[DFT (r2SCAN)] sodium cuprate(III) in C2/m, temperature: 600 K: κ_ph ∥ a = 2.7 W/(m·K), lattice contribution to the b-axis thermal conductivity = 18 W/(m·K), κ_L along c = 3.4 W/(m·K)
[DFT (r2SCAN)] O9 P2 Sr2 Te1 in P-1, temperature: 300 K: κ_ph ∥ a = 1.3 W/(m·K), lattice contribution to the b-axis thermal conductivity = 1.6 W/(m·K), κ_L along c = 1.4 W/(m·K)
[DFT (r2SCAN)] Ba7Ti(BO3)6 in R-3, at 600 K: lattice thermal conductivity = 0.82 W/(m·K), isotope-pure lattice thermal conductivity (LTC) = 0.82 W/(m·K), κ_ph with boundary scattering for 100 nm grains = 0.78 W/(m·K), phononic thermal diffusivity = 0.33 mm²/s, constant-volume heat capacity = 2.45 MJ/(m³ K), heat-capacity-weighted anharmonic phonon linewidth as a percentage of frequency = 7.6
[DFT (r2SCAN)] Ag1 F6 Pd1 in P-1, temperature: 300 K: lattice thermal conductivity = 2.3 W/(m·K), isotope-pure lattice thermal conductivity (LTC) = 2.3 W/(m·K), κ_ph with boundary scattering for 100 nm grains = 1.9 W/(m·K), phononic thermal diffusivity = 0.87 mm²/s, constant-volume heat capacity = 2.60 MJ/(m³ K), heat-capacity-weighted anharmonic phonon linewidth as a percentage of frequency = 3.6
[r²SCAN+rVV10] Ba8 Sb6 Sr1 in R-3, temperature: 300 K: κ_ph ∥ a = 1.0 W/(m·K), lattice contribution to the b-axis thermal conductivity = 1.0 W/(m·K), κ_L along c = 0.92 W/(m·K)
[DFT (r2SCAN)] As2 Ba1 O6 in C2/c, temperature: 300 K: κ_ph ∥ a = 3.8 W/(m·K), lattice contribution to the b-axis thermal conductivity = 3.0 W/(m·K), κ_L along c = 6.0 W/(m·K)
[DFT (r2SCAN)] Ho1 P1 S1 in Pnma, temperature: 300 K: lattice thermal conductivity = 6.4 W/(m·K), isotope-pure lattice thermal conductivity (LTC) = 6.4 W/(m·K), κ_ph with boundary scattering for 100 nm grains = 4.5 W/(m·K), phononic thermal diffusivity = 3.3 mm²/s, constant-volume heat capacity = 1.91 MJ/(m³ K), heat-capacity-weighted anharmonic phonon linewidth as a percentage of frequency = 0.90
[r²SCAN+U] CuNiP2O7 in C2, at 300 K: lattice contribution to the b-axis thermal conductivity = 1.7 W/(m·K), κ_L along c = 1.6 W/(m·K)